1. ordered Rb0.5Li1.5Se (C2/m): DFT-r2SCAN Bader volume averaged over Rb sites 30.5 Å3, Bader volume averaged over Li sites 3.9 Å3, Bader volume averaged over Se sites 48.9 Å3
2. MnO(PO4) (C2/c): r²SCAN+U pressure derivative of the band gap -24.8 meV/GPa, calculated band-gap deformation potential dE_g/d ln V 1.75 eV, calculated volume deformation potential of the minimum direct band gap 1.48 eV, volume dependence of the magnetic moment, ∂ln m/∂ln V 0.31, K 70.6 GPa
3. TaZr2 (I4/mmm): r²SCAN+SOC average volume per atom 22 Å3/atom
4. Li4ZnAlAs3 (Cm), bands: hse06, direction: fastest, kelvin: 300, field: 100, length: 50: ensemble Monte Carlo (on r²SCAN's valleys corrected by HSE06) electron v_d,max 1.65 10⁷ cm/s, field required for 90% of maximum electron velocity 53 kV/cm, relative decrease in electron velocity between the peak-velocity field and twice that field 13 %, v_drift (electrons, F = 100 kV/cm) 1.65 10⁷ cm/s, average energy per electron in an electric field of 100 kV/cm 0.288 eV, mean electron velocity over the first 50 nm of travel (E = 100 kV/cm) 1.99 10⁷ cm/s
5. Fe2(SeO4)3 (P21/c): r²SCAN+U ratio of bulk to shear moduli (K/G) 1.47, longitudinal sound velocity v_L 5.05 km s⁻¹, v_t 3.01 km s⁻¹, Debye velocity 3.33 km s⁻¹, Debye temp. 416 K, κ_min 1.1 W/mK
6. LaY2Ru (Cmcm): DFT-r2SCAN magnetization 0.035 T, spin polarization at the Fermi level -15 %
7. TiO (P1): DFT-HSE06 calculated electronic band gap 0.6 eV
8. LaHo2S4 (Cmcm): DFT-r2SCAN (remark: 4f levels left out) calculated electronic band gap 0.0 eV
9. delafossite ScCuO2 (R-3m), Sc-site La, 1 of 13 replaced: DFT-PBEsol energy of substitution 1.3 eV
10. Cd3SbClI2 (Pm): DFT-HSE06 calculated min. direct gap 1.353 eV
11. amorphous Al20La20O60, O-site F, average over sites: DFT-HSE06 (remark: this method failed its lab check; a learned potential made the glass; only 2 of 6 sites gave a value) effective correlation energy U for charge state 0 -0.39 eV
12. Sr7Zr(BO3)6 (R-3): DFT-r2SCAN compression modulus 44 GPa
13. AgSiAs (R3m), fixed AgSiP cell: DFT-HSE06 calculated electronic band gap 0.8 eV
14. RbCuMn2Cl8 (P-3): r²SCAN+U+rVV10 average partial charge on rubidium by Bader partitioning 0.88 e, average partial charge on copper by Bader partitioning 1.10 e, average partial charge on manganese by Bader partitioning 1.44 e, average partial charge on chlorine by Bader partitioning -0.61 e
15. La2TiNbO3N3 (Pm): DFT-HSE06 total magnetic moment per atom 0.0 μB per atom
16. CsP3O8 (P-3): DFT-HSE06 calculated electronic band gap 7.2 eV
17. Ba2BiV3O11 (P21/c): DFT-r2SCAN pressure derivative of the band gap 2.9 meV/GPa, calculated band-gap deformation potential dE_g/d ln V -0.18 eV, calculated volume deformation potential of the minimum direct band gap -0.38 eV, K 60.9 GPa
18. In3SnTe4 (I4/mmm): r²SCAN+rVV10 In 5s orbital occupancy per atom 1.5, normalized first moment of the occupied In 5s projected density of states about E_F -4.75 eV, In 5p orbital occupancy per atom 1.6, Sn 5s orbital occupancy per atom 1.8, normalized first moment of the occupied Sn 5s projected density of states about E_F -6.41 eV, Sn 5p orbital occupancy per atom 2.0
19. Y2Mg3Pd2 (C2/m): DFT-r2SCAN ε_2^inter(3 eV) 5.9, ε_2^inter(5 eV) 6.3
20. Tl2Hg3F8 (C2/m): r²SCAN shifted to the HSE06 gap refractive index along the c axis at 589 nm 1.82, refractive index n_b at 589 nm 1.83, refractive index at 589 nm normal to the bc plane 1.85
21. NiPtSbO6 (P42nm): r²SCAN+U distance between the nearest platinum and oxygen atoms 1.96 Å, distance between the nearest antimony and oxygen atoms 1.99 Å, distance between the nearest nickel and oxygen atoms 2.00 Å
22. K3BAs2 (C2/c), C on As's site: r²SCAN+rVV10 with HSE06 band edges (remark: further charges may be stable) photoluminescence linewidth at 300 K for recombination of a conduction-band electron with the defect in charge state 0 0.36 eV
23. CeCuGe2 (Cmcm): DFT-r2SCAN Bader volume averaged over Ce sites 21.5 Å3, Bader volume averaged over Cu sites 14.5 Å3, Bader volume averaged over Ge sites 21.2 Å3
24. 1T-SnSe2: r²SCAN+rVV10 average partial charge on tin by Bader partitioning 1.37 e, average partial charge on selenium by Bader partitioning -0.68 e
25. ZrCu4In (F-43m): DFT-r2SCAN Fermi-level DOS projected onto Zr 4d orbitals (per eV per Zr atom) 1.72, Fermi-level DOS projected onto Cu 3d orbitals (per eV per Cu atom) 0.12, Fermi-level DOS projected onto In 5s orbitals (per eV per In atom) 0.020, Fermi-level DOS projected onto In 5p orbitals (per eV per In atom) 0.13
26. CuAlBr4 (P-42c), Br-site Se: r²SCAN+rVV10 acceptor emission bandwidth at RT 0.30 eV
27. Y5N (R-3m), -0.75% uniaxial deformation along [1-100]: DFT-PBEsol calculated electronic band gap 0.0 eV
28. Ag8ZnGa7O16 (R-3m): DFT-r2SCAN average volume per atom 12 Å3/atom
29. NaTbO2 (I41/amd), at a temperature of 300 K: DFT-r2SCAN median mean free path of heat-carrying phonons 77 nm, thermal-conductivity-weighted median phonon group velocity 3.0 km s⁻¹, κ-weighted median phonon relaxation time 25 ps
30. SrAu4Al4 (I4/m): DFT-r2SCAN L* 81, a* (CIELAB colour) 0.00, b* value 1, C* (CIELAB color) 1
31. LaCu6Zn6 (Immm): DFT-r2SCAN C44 21.1 GPa, C55 14.5 GPa, C66 8.7 GPa
32. WCo2 (Cmcm): DFT-PBEsol ΔE_f 0.0 eV atom⁻¹